La3Ag4Sn4 (space group Immm)
functional: PBEsol
conventional cell volume: 536.4 Å³
number of formula units Z: 2
volume per atom: 24.38 Å³

ordered CoGe0.75Si0.25 (space group R3)
functional: r2SCAN
conventional cell volume (hexagonal axes): 278.6 Å³
number of atoms in the cell: 24

Pt2Ni2GeSi (space group P4mm)
functional: optPBE-vdW
conventional cell volume: 82.03 Å³
number of formula units Z: 1

(NO2)H2F2(HF2) (space group C2/m)
functional: rev-vdW-DF2
conventional cell volume (20 atoms): 226.2 Å³
volume per atom: 11.31 Å³

KBiScOsO6 (space group R3)
functional: HSE06
conventional cell volume (hexagonal axes, 30 atoms): 395.7 Å³

CsReBr4 (space group C2/c)
functional: r2SCAN+rVV10
conventional cell volume (24 atoms): 778.6 Å³

Be(HCO3)2 (space group C2/c)
functional: r2SCAN+rVV10
conventional cell volume (44 atoms): 398.2 Å³

SrMgGe (space group P-62m)
functional: r2SCAN
conventional cell volume: 232.8 Å³
number of formula units Z: 3